formula  symmetry  theory  remark  result
CdCa2O2I2  C2/m  SevenNet-0 (machine-learned potential)  -  cell volume V 348.4 Å³; number of formula units Z 2
NiCu2 intermetallic  I4/mmm  LDA  -  cell volume V 63.25 Å³; number of atoms in the cell 6
ScZn3GaSe6 (scandium zinc gallium selenide)  R3m  HSE06  -  unit cell volume (hexagonal axes) 785.7 Å³; number of formula units Z 3
wurtz-stannite CdCu2SiSe4  -  r2SCAN  -  unit-cell volume (16 atoms) 358.6 Å³
Y2NiAs2 (yttrium nickel arsenide)  P63/mmc  r2SCAN  -  unit-cell volume (10 atoms) 206.3 Å³; volume per atom 20.63 Å³
Rb2PtF6 (rubidium platinum fluoride)  Fm-3m  HSE06  -  unit cell volume (36 atoms) 668.2 Å³
GaInSTe  Pmn21  PBEsol  -  unit cell volume 200.4 Å³; number of formula units Z 2; volume per atom 25.06 Å³
CO2  Pbcn  r2SCAN+rVV10  doubtful  volume of the unit cell 165.1 Å³; number of formula units Z 4
Cu2Al intermetallic  Fddd  r2SCAN  -  unit-cell volume 296.6 Å³; number of atoms in the cell 24
Rb2AgGaBr6 (rubidium silver gallium bromide)  Fm-3m  HSEsol  -  cell volume (40 atoms) 1195 Å³
Ru2Co2GeSi  P4mm  PBEsol  -  unit cell volume 79.28 Å³; number of atoms in the cell 6
Ca6FeSb2  P-62m  r2SCAN  -  cell volume V 281.4 Å³; number of atoms in the cell 9; volume per atom 31.27 Å³
L21-AlNi2Ti  -  PBEsol  -  unit-cell volume 198.0 Å³; number of formula units Z 4; volume per atom 12.37 Å³
InCu2SeS2  Cc  PBEsol  -  unit cell volume 488.2 Å³; number of atoms in the cell 24
Ta3CP  Cmcm  r2SCAN  -  unit cell volume (20 atoms) 277.8 Å³; volume per atom 13.89 Å³
CaAuSb  Amm2  SOGGA11  -  unit cell volume 165.6 Å³; number of formula units Z 2